DFT results

## KYTe2 (space group R-3m)
HSE06+SOC results
undoped carriers of each sign (900 K): 2.6e+15 per cm³

## In2Ca (space group #194)
r2SCAN+SOC results
remark: The undoped crystal's own electrons and holes change the coefficient by 10 μV/K or more up to 10²⁰ per cm³ at 300 K, up to 10²¹ at 600 K and up to 10²¹ at 900 K, and the second set's often at heavier doping and lower temperature too. Those values, of which some even have their sign reversed, hang on the overlap, and on giving electrons and holes the same relaxation time. r2SCAN can close a real gap. HSE06 gives these bands no gap
undoped carriers of each sign (300 K): 3.9e+20 per cm³
undoped carriers of each sign (600 K): 4.2e+20 per cm³
undoped carriers of each sign (900 K): 4.6e+20 per cm³

## potassium nickel(IV) periodate (space group #149)
r2SCAN+SOC results
remark: The holes are so heavy that they may hop rather than move in bands, which the calculation assumes
undoped carriers of each sign (900 K): 3.9e+16 per cm³

## AsSe2 (space group C2/m)
r2SCAN+SOC results
remark: The undoped crystal's own electrons and holes change the coefficient by 10 μV/K or more up to 10¹⁹ per cm³ at 900 K, and the second set's often at heavier doping and lower temperature too. Those values hang on the gap, and on giving electrons and holes the same relaxation time. r2SCAN usually makes a gap too narrow. HSE06 gives these bands a gap of 1.06 eV
undoped carriers of each sign (600 K): 6.7e+16 per cm³
undoped carriers of each sign (900 K): 1.5e+18 per cm³